DFT results

YIrAl (Pnma) by DFT (r2SCAN) -> highest lattice vibrational frequency 307 cm⁻¹, average phonon frequency 167 cm⁻¹, θD (from mean phonon frequency) 320 K, largest phonon band gap 63 cm⁻¹, zero-point energy correction 31.0 meV atom⁻¹, mass-specific isochoric heat capacity at 298 K 0.228 J/(g K)
CdO (cadmium oxide) (I4/mcm) by hybrid DFT (HSE06) -> theoretical energy band gap 1.00 eV; vs measured: CdO (phase not stated): optical gap = 2.1 eV (table mostly from optical gaps)
GaAlSb2 (P-4m2), temperature: 300 by r2SCAN+rVV10 -> maximum directional lattice thermal conductivity at 300 K from the Boltzmann transport equation with r2SCAN 43.78 W/m-K, isotopically pure average lattice thermal conductivity at 300 K (r2SCAN, BTE) 43.28 W/m-K, τ_4ph⁻¹/τ_tot⁻¹ for heat-carrying modes (r2SCAN-BTE, T = 300 K) 20.8 %, κ-weighted median phonon MFP (r2SCAN, BTE, 300 K) 1096.8 nm, lattice contribution to the thermal conductivity along a at 300 K (Boltzmann transport, r2SCAN functional) 43.78 W/m-K, b-axis κl at T = 300 K obtained by solving the BTE with the r²SCAN functional 43.78 W/m-K
Zr₅Ga₂C₃ (R3̄m) by DFT (r2SCAN) -> free-carrier plasma frequency 3.68 eV, square root of the mean-square Fermi velocity 5.67 ×10⁵ m/s, ρ·λ 21.1 ×10⁻¹⁶ Ω m², minimum plasma energy ħω_p 1.60 eV, Drude plasma energy (maximum over directions) 4.36 eV, best-axis ρλ 15.2 ×10⁻¹⁶ Ω m²
WPt₂ (Immm), -1.5% uniaxial strain along [100] by DFT (r2SCAN) -> maximum distance from W to its first-shell neighbors 2.797 angstrom, mean strain normal to the load axis 0.413 %
NiRh₄Ir₄ (I4/mmm) by DFT (r2SCAN) -> Ni 3d partial density of states at the Fermi level per eV per Ni atom 1.10, Rh 4d partial density of states at the Fermi level per eV per Rh atom 1.16, Ir 5d partial density of states at the Fermi level per eV per Ir atom 1.08
Sr₄SbPBr₂ (I4̄m2), at 4 GPa by DFT-PBEsol -> minimum optical phonon frequency ω_min at the Γ point (imaginary modes negative) 54.46 cm⁻¹
Ba₂Ca₂Sb₂O (I4/mmm), electrons in the conduction band by HSE06 + SOC -> maximum power factor divided by relaxation time at 300 K 2.7 ×10¹⁰ W/(m K² s), maximum power factor divided by relaxation time at 600 K 7.1 ×10¹⁰ W/(m K² s), maximum power factor divided by relaxation time at 900 K 12 ×10¹⁰ W/(m K² s)
K₂ZnTe₂ (Ibam), holes by HSE06 + SOC -> Seebeck coefficient (1e+18 cm⁻³ doping, 600 K) 670 uV/K, Seebeck coefficient (1e+19 cm⁻³ doping, 600 K) 472 uV/K, Seebeck coefficient (1e+20 cm⁻³ doping, 600 K) 278 uV/K, Seebeck coefficient (1e+21 cm⁻³ doping, 600 K) 104 uV/K
LaYMgGa (F4̄3m) by DFT (r2SCAN) -> mean Bader atomic volume of lanthanum 27.3 Å^3, mean Bader atomic volume of yttrium 20.6 Å^3, mean Bader atomic volume of magnesium 22.7 Å^3, mean Bader atomic volume of gallium 35.7 Å^3
ScGa3 on Si(110) by r2SCAN with HSE06 band edges (remark: this method failed its lab check) -> Schottky barrier height for electrons 0.36 eV, Schottky barrier height for holes 0.75 eV
CrFe₃Ni₁₂ (P4/mmm) by DFT (r2SCAN) -> Cr 3d partial density of states at the Fermi level per eV per Cr atom 2.28, Fe 3d partial density of states at the Fermi level per eV per Fe atom 0.20, Ni 3d partial density of states at the Fermi level per eV per Ni atom 0.60
CuSiF₆ (copper fluorosilicate) (P1̄) by DFT (r2SCAN) -> Pugh ratio (K/G) 1.33, longitudinal wave velocity 4.63 km s⁻¹, speed of sound (transverse waves) 2.84 km s⁻¹, mean sound velocity vm 3.13 km s⁻¹, Debye temperature 420 K, theoretical minimum κL 1.2 W/m-K
Pt(100) [Fm3̄m]/NbFeSb(100) [F4̄3m] by r2SCAN+rVV10 (remark: this method failed a lab check: work of separation) -> work of separation 4.28 J/m^2
Dy₆Zn₂₃ (Fm3̄m) by DFT (r2SCAN) -> Dy 5d partial density of states at the Fermi level per eV per Dy atom 0.77, Zn 3d partial density of states at the Fermi level per eV per Zn atom 0.008
FeAuSb₄ (110) surface (P2/m), 9.4 Å film by MS-PBEl -> work function Φ 4.47 eV
B2 TiFe by DFT (r2SCAN) -> free-carrier plasma frequency 3.72 eV, square root of the mean-square Fermi velocity 5.99 ×10⁵ m/s, ρ·λ 21.6 ×10⁻¹⁶ Ω m²
Ba₂SrBi₂ (Cmc2₁) by r2SCAN and r2SCAN+rVV10 -> highest linear electro-optical (Pockels) coefficient 7.31 pm/V, maximum electro-optic figure of merit n³r 182 pm/V, highest n³r normalized by the relative permittivity in the field direction 9.72 pm/V
FeRh5 (C2/m) by r2SCAN + SOC -> magnetic anisotropy energy density 0.89 MJ/m³, anisotropy energy E_ani 0.45 meV per magnetic atom
SrHfCu10 (Pmmm) by DFT (r2SCAN) -> density of states at the Fermi level with spin-orbit coupling 0.46 per eV per atom
La₁₂Co₆Au (Im3̄) by DFT (r2SCAN) -> spontaneous magnetization 0.017 T, spin polarization of the density of states at the Fermi level -3 %
Ga₂SiF₆ (Pnnm) by DFT (r2SCAN) -> mean phonon frequency ⟨ω⟩ for Ga atoms 89 cm⁻¹, mean phonon frequency ⟨ω⟩ for Si atoms 547 cm⁻¹, mean phonon frequency ⟨ω⟩ for F atoms 327 cm⁻¹
Rb₂Pu₃TiO₁₂ (R3̄) by r2SCAN+U -> E_f -2.61 eV per atom
Sr₃Ga₂O₆ (I4/mmm), N at the O position (N_O), site 8g at 0 0.5 0.08, in the growth that favours it most by r2SCAN with HSE06 band edges -> formation energy at the VBM for charge state 0 2.09 eV, formation energy at the VBM for charge state -1 4.23 eV
Li₄CrMoO₆ (C2) by r2SCAN+U -> net magnetization 0.00 Bohr magnetons per atom
RbAu₃Se₂ (P3̄m1) by hybrid DFT (HSE06) -> high-frequency dielectric constant 6.08, n 2.47, Δn 0.298, electronic zero-frequency reflectivity R(0) 0.179, electronic contribution to the polarizability 25.1 Å³ per formula unit
2H-cuprous ferrite (112̄0) surface (P6₃/mmc), top layer CuFeO₂, then CuFeO₂, from the bulk band edges by r2SCAN+U -> E_vac − E_CBM 3.73 eV
AcBeBrF₄ (C2/m) by DFT (r2SCAN) -> zz component of the Br electric-field-gradient tensor in its principal axis system 7.09 ×10²¹ V/m², EFG asymmetry parameter η at the Br site 0.45, magnitude of e²qQ/h at the Br site 52.9 MHz, Br NQR frequency ν_NQR (highest line) 27.3 MHz
PrB₆(111) [Pm3̄m]/MgAl₂O₄(111) [Fd3̄m] by r2SCAN+rVV10 -> minimum interfacial distance 1.59 angstrom, interface dipole 3.97 eV
Mg4V2O9 (P-3c1) by r2SCAN+U -> incompressibility 169 GPa
NaAg2CeCl6 (P21/c) by r2SCAN+U -> site-resolved magnetic moment (Ce) 0.99 Bohr magnetons
BaCa₂LaIn₄ (R3̄m) by DFT (r2SCAN) -> Im ε_inter at ħω = 3 eV 6.7, Im ε_inter at ħω = 5 eV 5.3